DFT results

Within DFT (PBEsol), MnFe3Te4 (P-43m) (remark: not the ground state) is found to have a net moment per formula unit of 6.20 μB.

Within DFT (r2SCAN), Ba2Rh2In (C2/c) is found to have a net moment per formula unit of 0.00 μB.

Within BEEF-vdW, ScNbF7 (P42nm) (remark: the magnetic order is undecided) is found to have a net moment per formula unit of 0.00 μB.

Ta2Os3Ir3 (Cmmm) was studied in DFT (PBE), where its net moment per formula unit equals 0.00 μB.

Within DFT (r2SCAN), grattarolaite (Fe3PO7) (remark: not the ground state) is found to have a net moment per formula unit of 15.00 μB.

Within r2SCAN+rVV10, RbYMnSe3 (Cmcm) is found to have a net moment per formula unit of 0.00 μB.

Within r2SCAN+U+rVV10, K3Mo2Cl9 (R3) is found to have a net moment per formula unit of 0.00 μB.

Within DFT (r2SCAN), Sc4Co3Ru (P4/mmm) is found to have a net moment per formula unit of 0.00 μB.

Within DFT (r2SCAN), Cs2BaW2O8 (R-3m) is found to have a net moment per formula unit of 0.00 μB.

MoReC (Pna21) was studied in DFT (r2SCAN), where its net moment per formula unit equals 0.00 μB.

BaSrGa2 (Amm2) was studied in DFT (r2SCAN), where its net moment per formula unit equals 0.39 μB.

Within DFT (r2SCAN), AcGaSi (I41md) is found to have a net moment per formula unit of 0.00 μB.

Within DFT (r2SCAN), Sc4MgIn3 (I4/mmm) is found to have a net moment per formula unit of 0.00 μB.

Fe5Cr(PO4)6 (R3) was studied in r2SCAN+U, where its net moment per formula unit equals 2.00 μB.

Within DFT (r2SCAN), VMnFeSi (F-43m) is found to have a net moment per formula unit of 0.00 μB.

Ca2TiVO6 (P21/c) was studied in r2SCAN+U (remark: the magnetic order is undecided), where its net moment per formula unit equals 0.00 μB.